Calculated properties

1. V2Si (space group I4/mcm), on the lattice of Mo2Si: DFT (PBEsol) density of states N(E) averaged over approximately EF ± 0.2 eV 1.190 states/eV per atom